Computed values

Crystal	Symmetry	Functional	Result
ScNbO4	I41/a	DFT-r2SCAN	cell volume 262.3 Å³; number of formula units Z 4
Ni2 Ti1	Cmcm	SevenNet-0 (machine-learned potential)	unit-cell volume (Z = 4) 147.0 Å³